Compound	Space group	Method	Result
La4Ni4Ge2AsP	Imm2	SevenNet-0 (machine-learned potential)	cell volume (24 atoms) 497.2 Å³; volume per atom 20.72 Å³
Pd4PtCu3	Pmma	r2SCAN meta-GGA	unit cell volume 221.0 Å³; number of formula units Z 2; volume per atom 13.81 Å³
PdMnO2	P4/mmm	DFT (PBE)	volume of the unit cell (4 atoms) 45.18 Å³
HfCoCuAl	Pmm2	PET-OMat-S (machine-learned potential)	unit cell volume (4 atoms) 58.70 Å³